Compound; Space group; System; Method; Result
Al2 Sr1 Te4; I422; -; r2SCAN+rVV10 shifted to the HSE06 gap; "static refractive index n(0) 2.60; clamped-ion dielectric permittivity ε(∞) 6.77; RI at 589 nm 2.82; long-wavelength Δn 0.198; birefringence at 589 nm 0.259; energy at which direct absorption first reaches 1 per micrometre 3.10 eV"
MgNiGe2O6; R3; temperature: 300; Boltzmann equation in PET-MAD, on a structure that the potential relaxed and DFT didn't; "mean lattice thermal conductivity κL at 300 K (BTE, machine learning potential) 8.32 W/m-K; largest principal value of the lattice thermal conductivity tensor at 300 K (machine learning interatomic potential, phonon BTE) 8.81 W/m-K; κL along the lowest-κ direction at 300 K (MLIP, BTE) 7.34 W/m-K; max-to-min anisotropy ratio of the phonon thermal conductivity at 300 K from BTE calculations with a machine-learned force field 1.20; average lattice thermal conductivity without isotope scattering at 300 K from the Boltzmann transport equation with a machine-learned interatomic potential 8.42 W/m-K; avg. phonon linewidth/frequency (300 K, BTE, ML potential) 2.13 %"
F8 Fe2 Hf1; I-42m; -; r2SCAN+U and HSE06; "ν of the strongest IR band 468 cm⁻¹; integrated IR intensity (strongest peak) 1259 km/mol; total IR intensity 3403 km/mol; highest infrared-active longitudinal optical mode frequency 598 cm⁻¹"
In3 Pd12 Sn1; P4/mmm; -; r²SCAN; "ε″ (interband, 3 eV) 11; ε″ (interband, 5 eV) 5.2"
FeCoB; Pnma; -; r²SCAN; "Drude plasma frequency 3.92 eV; Fermi velocity vF (rms) 3.61 ×10⁵ m/s; λ × ρ0 13.2 ×10⁻¹⁶ Ω m²; smallest intraband plasma frequency 3.71 eV; largest principal value of ωp 4.10 eV; electrical resistivity times electron mean free path (ρ·λ) for transport along the best axis 11.3 ×10⁻¹⁶ Ω m²"
Ba3OTe2; Pnma; -; r2SCAN+rVV10 shifted to the HSE06 gap; "calculated absorption edge offset above Eg 0.11 eV; energy at which direct absorption first reaches 10 per micrometre 3.67 eV; linear absorption coefficient (direct transitions, 589 nm) 0.00 per μm; ideal solar cell efficiency for a 0.5 μm thick absorber with direct absorption only 9.7 %"
C4H6N6O; Cc; -; r2SCAN+rVV10; "N 2p orbital occupancy per atom 3.5; centroid of the occupied N 2p PDOS (E_VBM = 0) -4.39 eV"
Bi3 La6 P1 S2; C2/m; -; r²SCAN; volume 31.4 Å³/atom